Formula & Symmetry & System & Functional & Result \\
\hline
Se4VW & No. 35 & at the lattice parameters of WMoSe4 & r²SCAN+rVV10 & mean distance to the nearest neighbour 2.496 Å; mean distance from the V site to its 6 nearest neighbours 2.492 Å \\
NiCu4Al2 & R3m & (11-20) surface, 4.0 Å film & r²SCAN & mean distance to the nearest neighbour 2.425 Å; distance between the film's outermost nuclei 2.989 Å; shortest distance between two atoms 2.337 Å \\
FeRbS2 & No. 15 & at the lattice parameters of RbFeSe2 & HSE & mean distance to the nearest neighbour 2.631 Å; mean distance from the S site to its 2 nearest neighbours 2.278 Å \\